According to DFT (r2SCAN), Gd2O6Pu in P-3m1, no. 164 has a formation energy of -3.3 eV/atom.

At the DFT (r2SCAN) level, Ag2SO3 in P21/c shows an elastic constant C11 of 67.5 GPa, an elastic constant C12 of 48.3 GPa, an elastic constant C13 of 45.6 GPa, an elastic constant C22 of 82.6 GPa, an elastic constant C23 of 44.1 GPa and an elastic constant C33 of 63.3 GPa.

According to r²SCAN shifted to the HSE06 gap, KTl2Zn2F7 in I4/mmm has a long-wavelength refractive index of 1.73, a clamped-ion dielectric permittivity ε(∞) of 3.01, a refractive index at 589 nm of 1.77, a Δn (long-wavelength limit) of 0.011, a refractive-index anisotropy at 589 nm of 0.014 and an Abbe coefficient of 32.

According to DFT (r2SCAN), CeN2Sr in R-3m, no. 166 has a clamped-ion dielectric permittivity ε(∞) of 8.22, an ionic dielectric constant ε_ion of 53.1, a real part of the refractive index of 2.87, a birefringence Δn of 0.396, an optical reflectivity at photon energies below E_g of 0.233 and an electronic polarisability of 11.6 Å³ per formula unit.

According to r²SCAN+rVV10, orthorhombic perovskite GdGaO3(001) on tetragonal Si3Ge(112) [diamond structure (110)] has an interfacial work of separation of 2.18 J/m^2, a minimum atom–atom distance between film and substrate of 1.70 Å and an interface dipole of -1.76 eV.

According to r²SCAN+rVV10, hexagonal Si2W in P6222, no. 180 has a formation energy of -0.3 eV/atom. Measurements on Si2W (I4/mmm) find a formation enthalpy of -22.4 kcal/mol (298 K).

At the hybrid DFT (HSE06) level, Na hopping between interstitial positions in rutile O2Sn in P42/mnm, no. 136 (charge state +1) shows an E_mig along [0 0 1] of 0.24 eV.

According to Boltzmann equation in PET-MAD, on a structure that the potential relaxed and DFT didn't, BeTa2SiO8 in I-4m2 (temperature: 300) has a fractional contribution of the wave-like channel to κ_ph at room temperature from the BTE using a machine-learning potential (MLP) of 2.81 %, a τ_4ph⁻¹/τ_tot⁻¹ for heat-carrying phonons at room temperature (machine-learned potential, Boltzmann equation) of 4.1 %, a Λ_50 at room temperature (phonon BTE, MLIP) of 57.8 nm, a lattice thermal conductivity κ_a at room temperature (Boltzmann transport, ML potential) of 14.52 W/mK, a lattice thermal conductivity along the b axis at room temperature from the Boltzmann transport equation with a machine-learning potential of 14.52 W/mK and a κ_L along c at room temperature (MLIP-BTE) of 15.30 W/mK.

At the MS-B86bl level, O2S2Sb4SeTe in Cm, no. 8 shows a calculated band-gap energy of 0.8 eV.

According to r²SCAN+rVV10, C8H16Cu4I4S4 in P4/n has a K/μ of 1.56, a longitudinal acoustic velocity of 2.86 km/s, a transverse elastic wave velocity v_t of 1.68 km/s, a Debye velocity of 1.87 km/s, a T_D of 231 K and a minimum lattice contribution to the thermal conductivity of 0.60 W/mK.

According to r²SCAN+rVV10 shifted to the HSE06 gap, CsMoRbSe4 in P21/m, no. 11 has a calculated absorption onset relative to the band gap of 0.08 eV, an optical absorption edge at 10 μm⁻¹ (direct transitions only) of 2.20 eV, a linear absorption coefficient (direct transitions, 589 nm) of 5.0 per μm and a maximum theoretical PV efficiency for a 0.5-micrometer-thick absorber (direct absorption only) of 22.5 %.

According to r²SCAN+rVV10, HfRb2S3 in Cmcm, no. 63 has an electric field gradient V_zz at Rb of -3.37 ×10²¹ V/m², an EFG asymmetry parameter η at the Rb site of 0.81, a modulus of the rubidium nuclear quadrupole coupling e²Qq/h of 10.9 MHz, a max. NQR freq. (Rb) of 6.00 MHz, an electric field gradient V_zz at Hf of 8.83 ×10²¹ V/m² and an EFG asymmetry parameter η at the Hf site of 0.66.

According to DFT (r2SCAN), CuSb2Zn in Amm2, no. 38 has a bare plasma frequency ω_pl of 6.91 eV, an rms electron group velocity at E_F of 12.0 ×10⁵ m/s, a resistivity–mean free path product (ρλ) of 13.0 ×10⁻¹⁶ Ω m², a minimum plasma energy ħω_p of 2.12 eV, a Drude plasma energy (maximum over directions) of 9.32 eV and a ρ × λ (best axis) of 7.62 ×10⁻¹⁶ Ω m².

According to HSE06 + spin-orbit coupling, free carriers (electrons) in O2ScSeY in P21/m, no. 11 has a Seebeck coefficient at 600 K and a carrier concentration of 1e+18 cm⁻³ of -602 uV/K, a Seebeck coefficient at 600 K and a carrier concentration of 1e+19 cm⁻³ of -405 uV/K, a Seebeck coefficient at 600 K and a carrier concentration of 1e+20 cm⁻³ of -215 uV/K and a Seebeck coefficient at 600 K and a carrier concentration of 1e+21 cm⁻³ of -74 uV/K.

According to r²SCAN+U, Ag2FeKO8V2 in P-3, no. 147 has a bulk modulus of 91 GPa.

At the PET-OMat-S (machine-learned potential) level, C3GeSi2 in Cm, no. 8 (+2% equibiaxial strain in (001)) shows a strain energy per atom of 11.92 meV per atom and an average in-plane stress (tensile positive) of 7.976 GPa.